DFT results

| Crystal | Space group | Functional | Result |
|---|---|---|---|
| LiThTeF3 | P-6m2, No. 187 | DFT-r2SCAN | unit cell volume (Z = 1) 108.4 Å³ |
| Zr4AsTe5 | C2/m | r²SCAN+rVV10 | unit cell volume (40 atoms) 1098 Å³ |
| Sc2Se3 (scandium selenide) | R-3m, No. 166 | HSE06+D3 | unit cell volume (hexagonal axes, Z = 3) 367.9 Å³ |
| laffittite (AgHgAsS3) | - | r²SCAN+rVV10 | unit cell volume (Z = 4) 526.8 Å³; volume per atom 21.95 Å³ |
| SrSnSb2 | I-42d | DFT-r2SCAN | unit cell volume (Z = 4) 601.3 Å³ |
| Hf3In2Ga | I4mm | DFT-r2SCAN | unit cell volume (84 atoms) 1759 Å³ |
| MgNb2B6 (magnesium niobium boride) | P6/mmm, No. 191 | DFT-r2SCAN | unit cell volume 84.33 Å³; number of atoms in the cell 9; volume per atom 9.370 Å³ |
| Ti2Ni2SiGe | P-4m2 | MACE-MPA-0+D3(BJ) (machine-learned potential) | unit cell volume (6 atoms) 85.46 Å³ |
| ScHfNO2 | I2_12_12_1, No. 24 | DFT-PBEsol | unit cell volume 240.7 Å³; number of formula units Z 4 |
| AlNbIrTe5 | Pnma | r²SCAN+rVV10 | unit cell volume (32 atoms) 861.1 Å³ |
| ZnTiO3 (zinc titanium oxide) | P-1, No. 2 | r²SCAN+D3(BJ) | unit cell volume 138.2 Å³; number of atoms in the cell 10; volume per atom 13.82 Å³ |
| AgTi2Se4 (silver titanium selenide) | P2/m, No. 10 | DFT-r2SCAN | unit cell volume (7 atoms) 153.4 Å³ |
| TaW6Nb | P4/mmm | DFT-r2SCAN | unit cell volume 130.4 Å³; number of formula units Z 1 |
| intermetallic La2Pt6Zn | P-3m1, No. 164 | DFT-r2SCAN | unit cell volume (Z = 1) 171.0 Å³ |
| TlYS2 (thallium yttrium sulfide) | R-3m, No. 166 | DFT-HSE06 | unit cell volume (hexagonal axes, 12 atoms) 315.2 Å³ |
| HfNbNO3 | P21 | DFT-PBEsol | unit cell volume 132.7 Å³; number of atoms in the cell 12 |
| Ga4B2As5Sb | P3m1, No. 156 | PET-MAD-S 1.6 (machine-learned potential) | unit cell volume (Z = 1) 244.8 Å³ |
| Ag2PO4 | P21/m | DFT-r2SCAN | unit cell volume (Z = 2) 211.1 Å³ |
| CsRbPdHgI6 | P4/nmm, No. 129 | DFT-PBE | unit cell volume 892.0 Å³; number of formula units Z 2 |
| LaAgF4 (lanthanum silver fluoride) | P4/mmm, No. 123 | PBEsol+U+D3(BJ) | unit cell volume 91.99 Å³; number of formula units Z 1 |
| intermetallic NpGa2 | P6/mmm, No. 191 | DFT-r2SCAN | unit cell volume (3 atoms) 65.22 Å³; volume per atom 21.74 Å³ |
| Sr2FeNbO6 (strontium iron niobium oxide) | P4/mmm, No. 123 | MACE-MPA-0 (machine-learned potential) | unit cell volume 132.2 Å³; number of atoms in the cell 10 |
| GaIn4BP6 | Cm, No. 8 | DFT-HSE06 | unit cell volume (24 atoms) 528.1 Å³ |
| As4SeO | Pc | rev-vdW-DF2 | unit cell volume (Z = 2) 244.2 Å³; volume per atom 20.35 Å³ |